Formula	Symmetry	Theory	Result
orthorhombic SrCaTi2O6	Pmc2_1, No. 26	r²SCAN	Sr-projected ⟨ωph⟩ 141 1/cm; Ca-projected ⟨ωph⟩ 180 1/cm; Ti-projected ⟨ωph⟩ 309 1/cm; O-projected ⟨ωph⟩ 402 1/cm
cubic Cs2TlFeF6	Fm-3m, No. 225	r2SCAN+U	Cs-projected ⟨ωph⟩ 54 1/cm; Tl-projected ⟨ωph⟩ 60 1/cm; Fe-projected ⟨ωph⟩ 279 1/cm; F-projected ⟨ωph⟩ 221 1/cm